Calculated properties

Pb2ZrTiO6 (P4/mmm, #123) / RPBE / unit-cell volume (10 atoms): 139.3 Å³
Fe3Ga2 (R-3m, #166) / r2SCAN meta-GGA / unit cell volume (hexagonal axes): 411.0 Å³ / number of atoms in the cell: 30
ordered Ge0.5Si0.5 (P6_3mc, #186) / r2SCAN meta-GGA / cell volume V: 170.3 Å³ / number of atoms in the cell: 8
Mo (Im-3m) / PW91 / unit cell volume: 31.72 Å³ / number of atoms in the cell: 2
Y4PSe2O (P2/m, #10) / MACE-MPA-0 (machine-learned potential) / unit cell volume: 170.2 Å³ / number of formula units Z: 1
Ca4PrO(BO3)3 (Cm, #8) / r2SCAN meta-GGA / cell volume V: 461.9 Å³ / number of atoms in the cell: 36
RbCs3KF5 (Cm, #8) / HSE06 hybrid DFT / volume of the unit cell: 503.6 Å³ / number of formula units Z: 2
β-In2Se3 (R-3m, #166) / r2SCAN+D3(BJ) / unit-cell volume (hexagonal axes, Z = 3): 381.7 Å³
Mn3Cr5Co (Imm2, #44) / r2SCAN meta-GGA (remark: doubtful) / volume of the conventional unit cell (Z = 2): 232.0 Å³ / volume per atom: 12.89 Å³
CaZn4Se4Te (Imm2, #44) / GGA-PBEsol / unit cell volume: 510.9 Å³ / number of atoms in the cell: 20
C28H10F8S4 (P2_1/c, #14) / HSE06+D3 / cell volume: 1169 Å³ / number of atoms in the cell: 100
orthorhombic GeS (Pnma) / optB86b-vdW / volume of the unit cell (Z = 4): 163.2 Å³
Ga2Al4P3As3 (Pm, #6) / MACE-MPA-0+D3(BJ) (machine-learned potential) / unit cell volume (12 atoms): 257.3 Å³ / volume per atom: 21.44 Å³
BeCdHgSe3 (P3m1, #156) / PET-OMat-S (machine-learned potential) / volume of the conventional unit cell: 154.3 Å³ / number of atoms in the cell: 6 / volume per atom: 25.72 Å³
ordered Ge1.75Si0.25C (P3m1, #156) / SCAN+rVV10 / volume of the conventional unit cell (12 atoms): 179.8 Å³ / volume per atom: 14.98 Å³
C7H5Sb (Pc) / rVV10 (remark: doubtful: the cell isn't fully relaxed) / volume of the unit cell: 334.8 Å³ / number of atoms in the cell: 26
SnReSe4 (P2/m) / rev-vdW-DF2 / unit-cell volume: 139.3 Å³ / number of formula units Z: 1 / volume per atom: 23.22 Å³
Pb2SnSe3 (Immm, #71) / PET-MAD-S 1.6 (machine-learned potential) / volume of the unit cell (12 atoms): 347.0 Å³
BaSr2(AsO4)2 (R-3m) / r2SCAN meta-GGA / cell volume (hexagonal axes): 562.8 Å³ / number of formula units Z: 3
TaNiAl2 (I4/mmm, #139) / SevenNet-l3i5 (machine-learned potential) / cell volume (8 atoms): 120.8 Å³
NbMoC2 (P63/mmc) / r2SCAN meta-GGA / cell volume V (Z = 2): 88.70 Å³ / volume per atom: 11.09 Å³
LiMnF4 (P2_1/c, #14) / r2SCAN+U / unit cell volume (12 atoms): 130.9 Å³
HfAgF6 (R-3, #148) / SevenNet-0 (machine-learned potential) / unit cell volume (hexagonal axes): 415.7 Å³ / number of formula units Z: 3
PuZnPd (Imma, #74) / GGA-PBEsol / cell volume V (Z = 4): 214.3 Å³